Computed values

1. CoNi<sub>3</sub>Ge<sub>2</sub>Si<sub>2</sub> [Amm2]: SevenNet-0 (machine-learned potential) energy of formation -0.33 eV/atom
2. YScAu [P-62m]: r²SCAN mean Bader charge (Y) 1.59 e, mean Bader charge (Sc) 1.38 e, mean Bader charge (Au) -2.97 e
3. Sc<sub>4</sub>ZrN<sub>2</sub> [P2<sub>1</sub>/m]: r²SCAN energy of formation -1.24 eV/atom
4. La<sub>8</sub>Co<sub>2</sub>S [C2/m]: r²SCAN states at the Fermi level per eV per atom of its element (La 5d) 0.77, states at the Fermi level per eV per atom of its element (La 4f) 0.086, states at the Fermi level per eV per atom of its element (Co 3d) 0.55, states at the Fermi level per eV per atom of its element (S 3p) 0.073